* β-Li3Sb(111) on top of tetragonal CdAs2(100): r2SCAN+rVV10 work of separation 0.97 J/m², shortest distance across the interface 2.55 Å, interface dipole Δ -0.63 eV
* Ta5Au4C3 (space group P-3m1): r²SCAN net magnetic moment μ 0.00 Bohr magnetons per atom
* SrGd2O4 (space group Pnma), Sr 3d5/2 XPS peak: HSE binding energy E_B (E_VBM = 0) 129.70 eV
* MgIn2(BO3)2 (space group P-1): r²SCAN calculated bandgap 2.77 eV
* CaNi4B (space group P6/mmm), (0001) face, CaNi2 termination above 3 Ni: r²SCAN vacuum work function 3.79 eV
* La3Pb2Ga (space group P-3m1): HSE density of electronic states g(E) within roughly 0.2 eV on either side of the Fermi level 0.768 states/eV per atom
* SrLaCo (space group Cmcm), (100) surface, 7.8 Å film: HSE density of electronic states g(E) within roughly 0.2 eV on either side of the Fermi level 0.717 states/eV per atom, degree of spin polarisation around E_F -11.13 %, highest spin magnetic moment among all atomic sites 1.985 Bohr magnetons
* Ag2PbSnCl6 (space group R3): GGA-PBEsol (remark: without LO-TO splitting) top zone-centre optical mode 223 cm-1
* Cr2ZrTaO8 (space group Cmmm): r2SCAN+U L* value 46, a* (CIELAB colour) -1, b* coordinate in CIELAB colour space -6, CIE 1976 a,b chroma 6
* Mg10Mn2V3O15 (space group Cm): r2SCAN+U volume per atom 9.7 A^3/atom
* V3Zn (space group Cmmm): r²SCAN elastic constant C11 161 GPa, elastic constant C12 138 GPa, elastic constant C22 226 GPa, elastic constant C23 88.5 GPa, elastic constant C33 226 GPa
* Sr3AlO4F (space group I4/mcm), electron carriers: r2SCAN + SOC thermopower at room temperature for a doping level of 1e+18 cm⁻³ -383 uV/K, thermopower at room temperature for a doping level of 1e+19 cm⁻³ -194 uV/K, thermopower at room temperature for a doping level of 1e+20 cm⁻³ -59 uV/K